Task: estimate the r²SCAN result for c-Zr3N4 [I-43d].
Answer: lattice constant a 6.776 Å, density 7.038 g/cm³ and mean distance to the nearest neighbour 2.219 Å
Experimentally, it has a = 6.74 Å (cubic (c-Zr3N4)) and a density of 7.15 g/cm³ (cubic (c-Zr3N4)).

Q: What does r²SCAN give for TlBaI₃ [No. 62]?
A: The formation energy is -1.55 eV/atom.

Q: What does r2SCAN+U+rVV10 give for RbVCl3 [P63/mmc] (at 300 K)?
A: The lattice thermal conductivity is 1.3 W/(m K), the isotopically pure lattice thermal conductivity is 1.3 W/(m K), the lattice thermal conductivity in 100 nm grains is 1.2 W/(m K), the lattice thermal diffusivity is 0.82 mm²/s, the isochoric heat capacity is 1.55 MJ/(m³ K) and the heat capacity weighted anharmonic linewidth percent of frequency is 7.9.

Q: What does HSE06 give for the (101) surface plane of V₅MoMn₄ [No. 123] (film 8.5 angstroms in thickness)?
A: The computed band gap is 0.00 eV.